Calculated properties

Crystal & Symmetry & Case & Method & Remark & Zero phonon line (hole capture at charge 0) [eV] & Relaxation energy (hole capture at charge 0) [eV] & Emission peak if radiative (hole capture at charge 0) [eV] & Emission width at 300 K (hole capture at charge 0) [eV] \\
\hline
monoclinic Ti2Ir2BiAs & Pm & Se substituting for As (Se_As), Wyck. 1b, frac. coords. 0.62 0.5 0.39 & r2SCAN with HSE06 band edges & further charges may be stable & 1.08 & 0.04 & 1.05 & 0.10 \\